Calculated properties

| Compound | Symmetry | Functional | Remark | Result |
|---|---|---|---|---|
| CBrF3 | Cmc21, No. 36 | BEEF-vdW | - | unit cell volume 378.8 Å³; number of formula units Z 4; volume per atom 18.94 Å³ |
| ZnScInSe4 | C2/c | r2SCAN+rVV10 | - | conventional cell volume 1443 Å³; number of atoms in the cell 56 |
| K4SiGeSb4 | I222, No. 23 | DFT-LDA | - | unit cell volume 679.2 Å³; number of formula units Z 2 |
| NbMo2Ru | Ama2 | MS-PBEl | - | cell volume 251.5 Å³; number of atoms in the cell 16; volume per atom 15.72 Å³ |
| TiTaMnRu | Cmm2, No. 35 | PET-OMat-S (machine-learned potential) | - | conventional cell volume 116.4 Å³; number of atoms in the cell 8 |
| SrSnS3 | Pnma, No. 62 | r2SCAN+rVV10 | - | unit cell volume (20 atoms) 451.8 Å³; volume per atom 22.59 Å³ |
| Ge2Si | P-3m1 | PET-MAD-S 1.6 (machine-learned potential) | - | conventional cell volume 131.3 Å³; number of atoms in the cell 6 |
| ScGe3S6H3 | R3m | DFT (PBEsol) | - | unit cell volume (hexagonal axes, Z = 3) 861.3 Å³ |
| Cs3Li3Sb2 | R-3m, No. 166 | WC | - | unit cell volume (hexagonal axes) 911.6 Å³; number of atoms in the cell 24; volume per atom 37.98 Å³ |
| TiRu2Ir | P4/mmm, No. 123 | r2SCAN meta-GGA | - | cell volume 57.57 Å³; number of atoms in the cell 4 |
| Ba2La2ZnW2O12 | R-3, No. 148 | r2SCAN meta-GGA | - | cell volume V (hexagonal axes) 771.8 Å³; number of atoms in the cell 57 |
| BaGaSnH | P3m1, No. 156 | r2SCAN+rVV10 | - | unit cell volume 95.16 Å³; number of atoms in the cell 4; volume per atom 23.79 Å³ |
| La2CoCuSi4 | Amm2, No. 38 | r2SCAN meta-GGA | - | unit cell volume 292.0 Å³; number of formula units Z 2 |
| δ-AuSn | P63/mmc, No. 194 | MS2 | - | cell volume 89.35 Å³; number of formula units Z 2; volume per atom 22.34 Å³ |
| AlZr3Ti2 | P4/mmm, No. 123 | r2SCAN+SOC | - | volume of the conventional unit cell 120.4 Å³; number of atoms in the cell 6 |
| VAu5 | P2/m, No. 10 | r2SCAN meta-GGA | - | volume of the conventional unit cell (6 atoms) 103.3 Å³; volume per atom 17.22 Å³ |
| Cs3Fe4S6 | P-1, No. 2 | r2SCAN meta-GGA | - | unit-cell volume (13 atoms) 363.7 Å³; volume per atom 27.98 Å³ |
| Nb2Te | P4/nmm, No. 129 | r2SCAN meta-GGA | - | cell volume V 133.4 Å³; number of atoms in the cell 6 |
| gamma-P3N5 | Imm2 | WC | - | unit cell volume (16 atoms) 150.4 Å³ |
| CaSrTi2O6 | Amm2, No. 38 | rigid-ion Morse (force field) | doubtful | conventional cell volume (20 atoms) 234.6 Å³ |
| AlGeTe3 | P-31m, No. 162 | r2SCAN meta-GGA | - | volume of the unit cell 313.6 Å³; number of atoms in the cell 10 |
| NaH2I3 | Cmc21, No. 36 | r2SCAN+rVV10 | - | conventional cell volume (24 atoms) 742.1 Å³; volume per atom 30.92 Å³ |
| Li2UNbO6 | P21/c | r2SCAN+U | - | unit cell volume 234.2 Å³; number of atoms in the cell 20 |
| Al4ZrTiO10 | Amm2 | rigid-ion Morse (force field) | - | cell volume V (32 atoms) 342.1 Å³ |